First-principles data

When LiHfRhGe (F-43m) is calculated with vdW-DF-C09, the unit-cell volume is 236.5 Å³, the number of formula units Z is 4 and the volume per atom is 14.78 Å³. We ran PET-MAD-S 1.6 (machine-learned potential) on Bi2GaIn (R3m, rhombohedral) and found that its cell volume (hexagonal axes) is 423.1 Å³ and its number of atoms in the cell is 12. We ran r²SCAN+rVV10 on SrGe2P2 (R-3m, rhombohedral) and found that its cell volume V (hexagonal axes, Z = 3) is 327.6 Å³. We ran MACE-MPA-0 (machine-learned potential) on MnPtGa2 (P4/mmm) (remark: not the ground state) and found that its unit cell volume (4 atoms) is 57.88 Å³. When ZnCo2Fe (Fm-3m, cubic) is calculated with GGA-PBE, the cell volume is 185.1 Å³, the number of formula units Z is 4 and the volume per atom is 11.57 Å³. We ran r2SCAN meta-GGA on Zn2Li3SbO6 (C2/m, monoclinic) and found that its unit-cell volume (Z = 2) is 230.4 Å³. We ran BEEF-vdW on Cu3Te2 (Cmcm) and found that its cell volume V (20 atoms) is 396.8 Å³. We ran MACE-MPA-0 (machine-learned potential) on Ru8Ge (C2/m) and found that its unit cell volume is 254.1 Å³, its number of formula units Z is 2 and its volume per atom is 14.12 Å³. We ran PET-OMat-S (machine-learned potential) on NiCo2Si6 (Cmmm, orthorhombic) and found that its cell volume (36 atoms) is 463.3 Å³. When Ti2N2F (C2/m, monoclinic) is calculated with r2SCAN meta-GGA, the cell volume (Z = 4) is 219.0 Å³ and the volume per atom is 10.95 Å³. We ran GGA-PBE on Ti2V6C5 (R-3m) and found that its unit-cell volume (hexagonal axes, 39 atoms) is 425.1 Å³. We ran r2SCAN meta-GGA on strontium scandate (Pnma, orthorhombic) and found that its volume of the conventional unit cell (Z = 4) is 348.9 Å³. We ran GAM on YLa3S6 (P3m1, trigonal) and found that its conventional cell volume (Z = 1) is 268.1 Å³. When AuAg2Y2Ca (I4mm, tetragonal) is calculated with GGA-PBEsol, the unit cell volume (Z = 4) is 554.4 Å³. When manganese phosphorus triselenide (C2/m, monoclinic) is calculated with rVV10 (remark: not the ground state), the volume of the conventional unit cell (20 atoms) is 479.4 Å³. We ran PET-OMat-S+D3(BJ) (machine-learned potential) on wurtzite zinc sulfide and found that its volume of the unit cell (Z = 2) is 77.91 Å³ and its volume per atom is 19.48 Å³.